[r²SCAN] Cs2KCr3H12 (R-3m): maximum on-site magnetic moment = 2.15 μB, μ0M = 0.00 T, energy of the lowest non-ferromagnetic order relative to the ferromagnetic state = -85 meV per magnetic atom
[r²SCAN with HSE06 band edges] MgSeO4 (Pnma), point defect Mg_i, reservoirs: phases into which the host would decompose (remark: further charges may be stable): E_form at the VBM (q = +2) = -3.85 eV, E_form at the VBM (q = +1) = -0.74 eV, E_form at the VBM (q = 0) = 2.85 eV
[r²SCAN] Mg4HfPd5 (P4/mmm): DOS(EF) (with SOC) = 0.45 per eV per atom
[r²SCAN+rVV10] C7H7Cl2NO2S (P-1): calculated energy band gap = 3.7 eV
[HSE06 + SOC] AgAlSiS4 (I-4), hole carriers: Seebeck coefficient at 900 K and a carrier concentration of 1e+18 cm⁻³ = 815 μV K⁻¹, Seebeck coefficient at 900 K and a carrier concentration of 1e+19 cm⁻³ = 617 μV K⁻¹, Seebeck coefficient at 900 K and a carrier concentration of 1e+20 cm⁻³ = 418 μV K⁻¹, Seebeck coefficient at 900 K and a carrier concentration of 1e+21 cm⁻³ = 218 μV K⁻¹
[r²SCAN] Sr3(BO3)2 (R-3c): specific isochoric heat capacity cv at T = 298 K = 0.502 J/(g K)
[r²SCAN+rVV10] BaTiTeO6 (Pmc2_1), (011) slab (remark: may be polar): specific surface energy = 1.4 J/m²
[mTASK] rhombohedral Ba2BiTaO6, point defect La_Ta, 1 in every 4 substituted (remark: doubtful): net μ_spin per cell = 2.001 μB
[r²SCAN] Ti6Ga5Al (C2/m): average Ti Bader charge = 0.92 e, average Ga Bader charge = -1.06 e, average Al Bader charge = -0.21 e
[r²SCAN] La2MgAg3 (P-3m1): real part of the dielectric function at 633 nm = -7.0, imaginary part of the dielectric function at 633 nm = 14
[HSE] Fe4CoRh3 (P4/mmm): calculated energy band gap = 0.0 eV
[r²SCAN+rVV10] ordered VTe0.5Se1.5 (Pm): barrier height for layer gliding = 3.34 meV/Å^2, sliding barrier ΔE_slide (larger value if there are two inequivalent gaps) = 3.34 meV/Å^2